Crystal  Symmetry  Theory  Result
Cd₂ZnS₂Te  P3m1, No. 156  DFT-PBEsol  volume of the conventional unit cell (6 atoms) 154.2 Å³
LiP  P2₁/c, No. 14  DFT-r2SCAN  unit cell volume 250.6 Å³; number of formula units Z 8
CoPtIrO₆  P3̄1c, No. 163  r2SCAN+U  conventional cell volume 196.0 Å³; number of formula units Z 2
Pd2CuIn  P4/mmm  HSE03  cell volume 61.82 Å³; number of formula units Z 1